r²SCAN predicts that a Ba–Mg defect pair (Ba_Hf–Mg_Hf) in monoclinic HfO₂ in P2₁/c has a metastable ε(3−/4−) − E_v of 1.95 eV.